Simulation summary

Calculations on GaSrSiH [No. 156] (+2% biaxial strain in the (0001) plane, other dimensions held) with GGA-PBEsol (remark: doubtful: the gap is so narrow that the bands may be inverted) yield an electron effective mass m* of 0.27 mₑ. With HSE06, we obtain for Ti2CuAl [P4/mmm] a net magnetic moment μ of 0.50 Bohr magnetons per atom. With G0W0 from r2SCAN, we obtain for NaScS2 (sodium scandium sulfide) [No. 166] (start: r²SCAN) a G0W0-corrected r2SCAN minimum direct band gap of 4.36 eV and a G₀W₀/r²SCAN gap difference Eg(direct) − Eg(fundamental) of 0.95 eV. Calculations on Li2Cu5S5 (lithium copper sulfide) [No. 160] (no spin) with r²SCAN yield a crystal density of 4.35 g/cm³, a cohesive energy per atom of 3.69 eV per atom and a density of states at the Fermi level of 0.631 per eV per atom. Calculations on W2Ta3Si3C [No. 193] with r²SCAN yield a crystal density of 13.35 g/cm³, a cohesive energy per atom of 7.30 eV per atom and a density of states at the Fermi level of 0.53 per eV per atom. With GGA-PBEsol, we obtain for Pd5SiBi [No. 123] a ratio of the resistivity along the least conductive direction to that along the most conductive of 1.01, an electron-phonon resistivity at room temperature along the direction of highest conductivity of 21.74 μΩ·cm, a resistivity of a square wire of width 8 nm at room temperature of 38.1 μΩ·cm, a Drude relaxation time at room temperature of 13.8 fs, a plasma frequency (PBEsol) of 4.03 eV and a phonon-limited electrical resistivity at 77 K from the Ziman formula of 4.24 μΩ·cm. Calculations on a sheet of Ga2TeSe [P-3m1] (1 layer) with PET-OMAD-S+D3(BJ) (machine-learned potential) yield an energy of cleavage of 0.49 J m⁻². Calculations on BeGaF5 (beryllium gallium fluoride) [No. 15] with r2SCAN+rVV10 yield a crystal density of 3.51 g/cm³, a signed distance to the hull of all other phases (positive above) of 17 meV/atom and a cohesive energy per atom of 4.80 eV per atom.